Simulation summary

When YInBr6 (space group C2) is calculated with r2SCAN+rVV10, the S_vib at 50 K is 73.6 J/(mol K), the S_vib at 100 K is 164.0 J/(mol K), the S_vib at 200 K is 284.8 J/(mol K), the S_vib at 298 K is 360.8 J/(mol K), the S_vib at 600 K is 498.4 J/(mol K) and the S_vib at 1000 K is 599.2 J/(mol K).
When SrRuO3 (space group Pnma) is calculated with r2SCAN, the S_vib at 50 K is 6.5 J/(mol K), the S_vib at 100 K is 27.0 J/(mol K), the S_vib at 200 K is 72.0 J/(mol K), the S_vib at 298 K is 109.5 J/(mol K), the S_vib at 600 K is 187.5 J/(mol K) and the S_vib at 1000 K is 249.0 J/(mol K).
When TbIr2Ge2 (space group P4/nmm) is calculated with r2SCAN, the S_vib at 50 K is 27.0 J/(mol K), the S_vib at 100 K is 73.0 J/(mol K), the S_vib at 200 K is 143.0 J/(mol K), the S_vib at 298 K is 189.0 J/(mol K), the S_vib at 600 K is 274.0 J/(mol K) and the S_vib at 1000 K is 337.0 J/(mol K).
When ZrNiP2 (space group P4/nmm) is calculated with r2SCAN, the S_vib at 50 K is 4.8 J/(mol K), the S_vib at 100 K is 24.8 J/(mol K), the S_vib at 200 K is 68.8 J/(mol K), the S_vib at 298 K is 102.4 J/(mol K), the S_vib at 600 K is 168.0 J/(mol K) and the S_vib at 1000 K is 218.0 J/(mol K).
When ordered Sr0.5Ca0.5F2 (space group I41/amd) is calculated with r2SCAN, the S_vib at 50 K is 3.6 J/(mol K), the S_vib at 100 K is 17.7 J/(mol K), the S_vib at 200 K is 50.1 J/(mol K), the S_vib at 298 K is 75.3 J/(mol K), the S_vib at 600 K is 124.5 J/(mol K) and the S_vib at 1000 K is 162.0 J/(mol K).
We ran r2SCAN+U on LaCrIrO6 (space group P-31c) and found that its S_vib at 50 K is 16.2 J/(mol K), its S_vib at 100 K is 50.4 J/(mol K), its S_vib at 200 K is 120.6 J/(mol K), its S_vib at 298 K is 181.8 J/(mol K), its S_vib at 600 K is 316.8 J/(mol K) and its S_vib at 1000 K is 425.7 J/(mol K).
We ran r2SCAN on β-LiAg (space group Pm-3m) and found that its S_vib at 50 K is 13.8 J/(mol K), its S_vib at 100 K is 29.6 J/(mol K), its S_vib at 200 K is 53.4 J/(mol K), its S_vib at 298 K is 70.4 J/(mol K), its S_vib at 600 K is 103.4 J/(mol K) and its S_vib at 1000 K is 128.4 J/(mol K).
When CsUF6 (space group R-3) is calculated with r2SCAN+U, the S_vib at 50 K is 57.6 J/(mol K), the S_vib at 100 K is 124.8 J/(mol K), the S_vib at 200 K is 220.8 J/(mol K), the S_vib at 298 K is 287.2 J/(mol K), the S_vib at 600 K is 416.8 J/(mol K) and the S_vib at 1000 K is 516.8 J/(mol K).